Computed values

ScGe2BiSe5 in P3m1 by rev-vdW-DF2 => conventional cell volume (Z = 1) 226.3 Å³
fluorite-type platinum dialuminide by DFT-LDA => conventional cell volume (12 atoms) 201.1 Å³
Ag16Sn7WSe16S8 in Pm by r²SCAN+rVV10 => unit-cell volume (48 atoms) 1239 Å³
Li2TlAsS4 in I-42m by GGA-PBEsol => volume of the conventional unit cell 346.5 Å³, number of atoms in the cell 16
KNaZnCdBiSb in P3m1 by r²SCAN => conventional cell volume (Z = 1) 179.9 Å³
PtAu2 in P-3m1 by r²SCAN+rVV10+SOC => cell volume (3 atoms) 48.99 Å³
SnCdTe2 in P-4m2 by PET-OMAD-S+D3(BJ) (machine-learned potential) => volume of the conventional unit cell (Z = 1) 152.2 Å³
1T-platinum diselenide in P-3m1 by rVV10 => volume of the conventional unit cell 65.32 Å³, number of formula units Z 1
Rh2Au3Zn3 in Pmma by r²SCAN => conventional cell volume 241.3 Å³, number of formula units Z 2, volume per atom 15.08 Å³
WCuSi in Pbcm by r²SCAN => unit cell volume 955.4 Å³, number of formula units Z 24, volume per atom 13.27 Å³
La4As3P in Pm-3m by DFT-LDA => cell volume 219.9 Å³, number of formula units Z 1, volume per atom 27.49 Å³
CsBaTmCl6 in P-31c by r²SCAN+rVV10 => conventional cell volume 664.2 Å³, number of atoms in the cell 18, volume per atom 36.90 Å³
BaLaCuTeS2 in Cmcm by r²SCAN+rVV10 => unit-cell volume 701.3 Å³, number of formula units Z 4
CsAg2SbTe4 in I-42m by GGA-PBEsol => cell volume 576.2 Å³, number of formula units Z 2, volume per atom 36.01 Å³
KPdO in Cmme by vdW-DF3-opt2 => unit cell volume (12 atoms) 208.6 Å³, volume per atom 17.38 Å³
Sn4Ge9Si3 in P3m1 by GGA-PBEsol => unit-cell volume (16 atoms) 400.9 Å³
Mg5(AsO4)3F in P63/m by r²SCAN => volume of the unit cell 473.8 Å³, number of formula units Z 2
BaRhSi in P4/nmm by r²SCAN+rVV10 => unit-cell volume 167.6 Å³, number of atoms in the cell 6, volume per atom 27.93 Å³
yttrium oxyiodide (YOI) in Pnma by r²SCAN+rVV10 => volume of the conventional unit cell 563.3 Å³, number of formula units Z 8, volume per atom 23.47 Å³
PSeBr in P2_1/c by r²SCAN+rVV10 => volume of the unit cell (12 atoms) 330.8 Å³
HfTiB4 in P6/mmm by r²SCAN => unit cell volume 55.23 Å³, number of formula units Z 1, volume per atom 9.205 Å³
BaAuBi in F-43m by r²SCAN => cell volume V (12 atoms) 404.5 Å³
eta-Ti3N2 by MACE-MPA-0 (machine-learned potential) => cell volume V (hexagonal axes) 168.7 Å³, number of atoms in the cell 15
ZrTaSi in P-62m by DFT-LDA => unit cell volume (9 atoms) 155.4 Å³, volume per atom 17.27 Å³
RaCa2Y6O12 in P-6 by r²SCAN => conventional cell volume 308.3 Å³, number of formula units Z 1
Re2S3Te in P3m1 by PBE+D3(BJ) => unit cell volume 111.0 Å³, number of atoms in the cell 6
MgAuGa in P-62m by r²SCAN => conventional cell volume (9 atoms) 159.2 Å³
Fe2RhIr6 in P-1 by r²SCAN => conventional cell volume 123.8 Å³, number of atoms in the cell 9
NiSiP2 in P-4m2 by r²SCAN => unit cell volume 66.76 Å³, number of formula units Z 1
NaNO2 in Imm2 by r²SCAN => unit cell volume 103.6 Å³, number of formula units Z 2, volume per atom 12.95 Å³
Li3La2N3 in R-3m by r²SCAN => volume of the conventional unit cell (hexagonal axes, Z = 3) 316.3 Å³, volume per atom 13.18 Å³
cubic perovskite barium titanate by GGA-PBEsol => unit-cell volume 62.67 Å³, number of formula units Z 1